crystal  space group  system  theory  result
orthorhombic Mg$_3$PdAu$_5$Zn$_3$  Imm2  +1.5% strain applied along the [100] axis  r2SCAN  longest Pd bond length in the first coordination shell 2.758 angstrom; mean transverse normal strain -0.584 %
PdSe2Br6  P-1  at 2 GPa  r2SCAN+D3(BJ)  longest Pd bond length in the first coordination shell 2.455 angstrom; relative change in volume ΔV/V$_0$ -11.21 %